Calculated properties

Calculations on hexagonal AlPtTh (P-62m) with r2SCAN yield a reflectivity for light of wavelength 450 nm of 51 %, a reflectivity for light of wavelength 550 nm of 56 %, a reflectivity for light of wavelength 633 nm of 56 % and a reflectivity for light of wavelength 650 nm of 58 %.

Calculations on V5Fe3 (P4/mmm) with r2SCAN yield a reflectivity for light of wavelength 450 nm of 54 %, a reflectivity for light of wavelength 550 nm of 56 %, a reflectivity for light of wavelength 633 nm of 58 % and a reflectivity for light of wavelength 650 nm of 58 %.

With r2SCAN+rVV10, we obtain for trigonal La4P2Cl3 (P-3m1) a reflectivity for light of wavelength 450 nm of 19 %, a reflectivity for light of wavelength 550 nm of 10 %, a reflectivity for light of wavelength 633 nm of 9 % and a reflectivity for light of wavelength 650 nm of 15 %.

With r2SCAN+rVV10, we obtain for trigonal Bi3Te2S (P-3m1) a reflectivity for light of wavelength 450 nm of 65 %, a reflectivity for light of wavelength 550 nm of 58 %, a reflectivity for light of wavelength 633 nm of 53 % and a reflectivity for light of wavelength 650 nm of 52 %.

Calculations on tetragonal Rh3Ti2Zr (P4/mmm) with r2SCAN yield a reflectivity for light of wavelength 450 nm of 45 %, a reflectivity for light of wavelength 550 nm of 49 %, a reflectivity for light of wavelength 633 nm of 55 % and a reflectivity for light of wavelength 650 nm of 56 %.

With r2SCAN, we obtain for tetragonal Sn3Pd4La2Sb (P-4m2) a reflectivity for light of wavelength 450 nm of 34 %, a reflectivity for light of wavelength 550 nm of 52 %, a reflectivity for light of wavelength 633 nm of 55 % and a reflectivity for light of wavelength 650 nm of 55 %.

With r2SCAN, we obtain for orthorhombic In8Au2Rh3 (Cmmm) a reflectivity for light of wavelength 450 nm of 49 %, a reflectivity for light of wavelength 550 nm of 51 %, a reflectivity for light of wavelength 633 nm of 56 % and a reflectivity for light of wavelength 650 nm of 58 %.

Calculations on hexagonal GaCo2Ca (P6_3/mmc) with r2SCAN yield a reflectivity for light of wavelength 450 nm of 50 %, a reflectivity for light of wavelength 550 nm of 48 %, a reflectivity for light of wavelength 633 nm of 50 % and a reflectivity for light of wavelength 650 nm of 53 %.